First-principles data

## FeMoO4 (iron(II) molybdate) (P-42_1m, tetragonal)
r2SCAN+U results
unit cell volume (12 atoms): 130.7 Å³

## TaNb3Mo2C3 (P3m1, trigonal)
PET-MAD-S 1.6 (machine-learned potential) results
cell volume (9 atoms): 121.7 Å³

## Ba2In2O5 (I422)
r2SCANh results
unit-cell volume: 304.2 Å³
number of formula units Z: 2

## LiSiB (Pnma, orthorhombic)
HSE06 results
cell volume: 127.8 Å³
number of formula units Z: 4

## Zr6In3C2As (Cm, monoclinic)
r2SCAN results
unit cell volume: 476.3 Å³
number of atoms in the cell: 24

## ThGeS (I4/mmm)
r2SCAN results
unit cell volume: 270.1 Å³
number of formula units Z: 4

## Mg3AuAl3Si2 (P-62m, hexagonal)
LDA results
unit cell volume: 154.7 Å³
number of formula units Z: 1

## L12 Pd3Fe
PBEsol results
unit-cell volume: 55.97 Å³
number of atoms in the cell: 4
volume per atom: 13.99 Å³

## Mg3HfO5 (P2_1/c, monoclinic)
r2SCAN results
unit cell volume (Z = 8): 758.9 Å³
volume per atom: 10.54 Å³

## MnRh4Au (P-1, triclinic)
SevenNet-l3i5 (machine-learned potential) results
volume of the conventional unit cell: 88.22 Å³
number of atoms in the cell: 6

## ZrNF (zirconium nitride fluoride) (P2_1/c, monoclinic)
r2SCAN+rVV10 results
unit-cell volume: 150.7 Å³
number of formula units Z: 4

## K2Fe2O(BO3)2 (P321, trigonal)
r2SCAN results
unit-cell volume (Z = 3): 568.6 Å³